Simulation summary

Compound; Space group; Theory; Result
Ga2KNaO4; C2/m, #12; PBEsol; "cell volume 181.7 Å³; number of formula units Z 2"
Ru2SbTe3; Pm, #6; r2SCAN; "unit cell volume (6 atoms) 137.6 Å³; volume per atom 22.93 Å³"
Cu2ZnZr; Fm-3m, #225; PBEsol; "unit-cell volume 229.6 Å³; number of atoms in the cell 16"
GaHfN3Sr; Cmcm, #63; r²SCAN+rVV10; volume of the conventional unit cell (Z = 4) 338.4 Å³